Calculated properties

We ran LC-ωPBE on orthorhombic ordered InP0.75Sb0.25 in No. 25 and found that its calculated largest gap near E_F is 5.177 eV and its calculated E_LUMO − E_HOMO is 5.177 eV.
We ran r2SCAN+rVV10 shifted to the HSE06 gap on KCaPuBr6 in P-31c and found that its long-wavelength refractive index is 1.67, its high-frequency dielectric constant is 2.80, its index of refraction at 589 nm is 1.70, its optical birefringence (λ → ∞) is 0.021, its double refraction for 589 nm light is 0.023 and its Abbe coefficient is 45.
When rock-salt boron nitride is calculated with r2SCAN, the formation energy per atom is 0.56 eV per atom. In experiments on BN (hexagonal, P63/mmc), the formation enthalpy is -254.4 kJ/mol (298 K).
We ran r2SCAN+rVV10 on trigonal GaSiPS in No. 156 and found that its P-site V_zz is -5.60 ×10²¹ V/m², its asymmetry parameter η of the P EFG tensor is 0.00, its S-site V_zz is -5.54 ×10²¹ V/m², its asymmetry parameter η of the S EFG tensor is 0.00, its S quadrupolar coupling magnitude is 9.30 MHz and its position of the highest-frequency peak in the sulfur NQR spectrum is 4.65 MHz.
We ran HSE06 on triclinic Ag2GaBSe4 in No. 1 and found that its calculated E_g is 2.07 eV.
We ran r2SCAN on CaPd6In6 in Immm and found that its Im ε_inter at ħω = 0.5 eV is 99, its Im ε_inter at ħω = 0.75 eV is 43, its Im ε_inter at ħω = 1 eV is 30, its Im ε_inter at ħω = 1.25 eV is 24, its Im ε_inter at ħω = 1.5 eV is 20 and its Im ε_inter at ħω = 2 eV is 17.
When rhombohedral SrC6 in No. 166 is calculated with LDA, the min. optical phonon freq. at Γ (imag. as negative) is 73.50 cm⁻¹.
We ran r2SCAN+rVV10 on orthorhombic BaMgSnSb2 in No. 36 and found that its mean atoms-in-molecules (AIM) basin volume for Ba is 30.3 Å3, its mean atoms-in-molecules (AIM) basin volume for Mg is 8.0 Å3, its mean atoms-in-molecules (AIM) basin volume for Sn is 28.8 Å3 and its mean atoms-in-molecules (AIM) basin volume for Sb is 48.6 Å3.
We ran r2SCAN+U on monoclinic Y2ZnMnO6 in No. 14 and found that its magnetization M is 0.30 Bohr magnetons per atom.
When the (100) surface of ScMgCo4 in F-43m (ending in half a plane of Mg over 2 Co) is calculated with r2SCAN, the surface formation energy is 2.09 J/m2.
When rhombohedral BaAu6Sn8 in No. 148 is calculated with r2SCAN, the Ba-site V_zz is -4.67 ×10²¹ V/m², the asymmetry parameter η of the Ba EFG tensor is 0.00, the Ba quadrupolar coupling magnitude is 26.6 MHz and the position of the highest-frequency peak in the barium NQR spectrum is 13.3 MHz.
We ran r2SCAN+rVV10 with HSE06 band edges on the Se self-interstitial (Se_{i}) in monoclinic GeSeS in No. 14 and found that its (1+/0) defect level above the top of the valence band is 0.49 eV and its (1+/0) defect level below the bottom of the conduction band is 2.12 eV.
We ran r2SCAN on tetragonal Mn3FeIr12 in No. 123 and found that its minimum iron–iridium bond distance d_min is 2.69 angstrom, its first-neighbor distance r(Ir–Ir) is 2.69 angstrom and its minimum manganese–iridium bond distance d_min is 2.70 angstrom.
When rhombohedral ordered GeS0.25Te0.75 in No. 166 is calculated with LDA, the min. optical phonon freq. at Γ (imag. as negative) is -115.7 cm⁻¹.
We ran r2SCAN+D3(BJ) on a two-dimensional structure of rhombohedral HfSeH2 in No. 166 (2 layers) and found that its cleaving energy is 0.42 J/m2.
We ran r2SCAN with HSE06 band edges on the Co interstitial (Co_{i}) in magnesium oxide (in the growth that favours it most) (remark: further charges may be stable) and found that its defect formation energy of the +2 charge state for E_F at the valence band edge is 1.91 eV, its defect formation energy of the +1 charge state for E_F at the valence band edge is 4.64 eV, its defect formation energy of the 0 charge state for E_F at the valence band edge is 9.46 eV and its defect formation energy of the -1 charge state for E_F at the valence band edge is 15.72 eV.
We ran r2SCAN+rVV10 on amorphous In0.5Hf0.3Ga0.2O1.65 (remark: a learned potential made the glass) and found that its k_min(300 K) in the Cahill-Pohl model is 0.85 W/(m·K), its high-temperature amorphous limit of thermal conductivity (Cahill–Pohl) is 0.93 W/(m·K), its longitudinal sound speed c_L is 4.58 km/s and its S-wave velocity is 2.33 km/s.
When rhombohedral CrNbRuSe6 in No. 160 is calculated with r2SCAN+rVV10, the formation energy per atom is -0.68 eV per atom.
We ran PBEsol on tetragonal ZnY2Cu2 in No. 127 and found that its min. optical phonon freq. at Γ (imag. as negative) is 48.06 cm⁻¹.
We ran r2SCAN+rVV10 with HSE06 band edges on a film of Rh(001) on LaScO3(100) and found that its electron injection barrier is 2.64 eV.
We ran r2SCAN on tetragonal ScTi2PtN in No. 140 and found that its Fermi-level DOS projected onto Sc 3d orbitals (per eV per Sc atom) is 0.25, its Fermi-level DOS projected onto Ti 3d orbitals (per eV per Ti atom) is 0.49, its Fermi-level DOS projected onto Pt 5d orbitals (per eV per Pt atom) is 0.11 and its Fermi-level DOS projected onto N 2p orbitals (per eV per N atom) is 0.024.
We ran r2SCAN with HSE06 band edges on a Ge dopant on a Ga site (Ge_{Ga}) in tetragonal RuGa3 in No. 136 (site 8j at 0.35 0.35 0.27, in the growth that favours it most) (remark: further charges may be stable) and found that its defect formation energy of the +1 charge state for E_F at the valence band edge is -0.29 eV and its defect formation energy of the 0 charge state for E_F at the valence band edge is 0.50 eV.
We ran PBEsol on rhombohedral FePbF6 in No. 148 and found that its bulk modulus K is 36 GPa.
We ran PBEsol on HSE06 bands + spin-orbit coupling on orthorhombic ordered Cd0.5Zn0.5Se0.5Te0.5 in No. 25 (+3% biaxial strain in the (001) plane) and found that its isotropically averaged electron mobility μ_e at 300 K is 830.9 cm² V⁻¹ s⁻¹, its mean μ_e in the strained plane at 300 K is 822.9 cm² V⁻¹ s⁻¹, its mobility of electrons along the normal to the strained plane at T = 300 K is 846.9 cm² V⁻¹ s⁻¹, its direction-averaged hole drift mobility at 300 K is 89.82 cm² V⁻¹ s⁻¹, its average hole mobility in the strained plane at 300 K is 100.9 cm² V⁻¹ s⁻¹ and its mobility of holes along the normal to the strained plane at T = 300 K is 67.76 cm² V⁻¹ s⁻¹.